r²SCAN run on Hf4Ir2Pd2Sn2SbAs (R3m), (0001) surface (remark: may be polar) finished: surface energy γ = 1.79 J/m2
r2SCAN+rVV10 run on Pd6Sn4Sr(20-21) slab (P-6m2) finished: surface energy γ = 1.17 J/m2
r²SCAN run on Li2RuNbO6 (R3), (10-11) surface finished: surface energy γ = 1.32 J/m2
r2SCAN+U run on Ni3O8V2(130) slab (Cmce) finished: surface energy γ = 1.14 J/m2
r²SCAN run on Rb2AgIn7 (P4mm), (104) surface finished: surface energy γ = 0.49 J/m2
r²SCAN run on Ag2GaInTe4(101) slab (I-4) finished: surface energy γ = 0.30 J/m2
r²SCAN run on Hf6RuSb2 (P-62m), (11-20) surface finished: surface energy γ = 1.64 J/m2
r²SCAN run on L12 MnZn3(111) slab finished: surface energy γ = 1.09 J/m2
MACE-MPA-0 (machine-learned potential) run on B2MoNi(010) slab (P2_1/m), d_slab = 12.1 Å finished: surface energy γ = 3.21 J/m2
r²SCAN run on Sr3Ga2P4 (C2/c), (110) surface, ending in GaP over Sr finished: surface energy γ = 0.71 J/m2
r2SCAN+rVV10 run on Br3CsCu2(131) slab (Cmcm) finished: surface energy γ = 0.22 J/m2
r²SCAN run on NaZr2N3 (P-3m1), (10-13) surface finished: surface energy γ = 1.27 J/m2
GGA-PBEsol run on Ti5GaSb2 (I4/mcm), (101) surface, 4.6 Å film finished: surface energy γ = 1.66 J/m2
r²SCAN run on Ca6Al2O (C2/m), (001) surface, ending in Ca over Al finished: surface energy γ = 0.73 J/m2
r²SCAN run on BPt6Sn2(211) slab (Fm-3m) (remark: perhaps lowered by a distortion) finished: surface energy γ = 0.70 J/m2
r²SCAN run on As2Ni2Yb(112) slab (P4/nmm), spin-paired calculation finished: surface energy γ = 0.95 J/m2